americium trichloride (AmCl₃) (P6₃/m) by PBEsol+SOC -> magnetic moment 5.63 μB per formula unit
Ba₂MnO₃ (C222₁) by r²SCANh -> magnetic moment 0.00 μB per formula unit
Fe2Ni3 (C2/m) by r²SCAN+rVV10 -> magnetic moment 7.93 μB per formula unit
silver bismuth ditelluride (AgBiTe₂) (P2₁/m) by r²SCAN+rVV10 -> magnetic moment 0.00 μB per formula unit
Gd₄O₉Pd₂Rb₂ (C2/m) by r²SCAN -> magnetic moment 0.00 μB per formula unit
potassium pentazolate (KN₅) (Cmcm) by r²SCAN -> magnetic moment 0.00 μB per formula unit
Fe₇Pd (Im-3m) by r²SCAN -> magnetic moment 19.72 μB per formula unit
Fe₇Ga₃ (C2/m) by OFR2 -> magnetic moment 16.22 μB per formula unit
BiK₂S₂ (P2₁/c) by r²SCAN+rVV10 -> magnetic moment 0.00 μB per formula unit
SrRh2O6 (P-31m) by r²SCAN (remark: other calculations of this phase find no net moment) -> magnetic moment 4.00 μB per formula unit
Au₂O₁₂S₃ (P-42c) by r²SCAN+rVV10 -> magnetic moment 0.00 μB per formula unit
CoO₄PdSr₂ (P2/m) by r²SCAN+U -> magnetic moment 0.00 μB per formula unit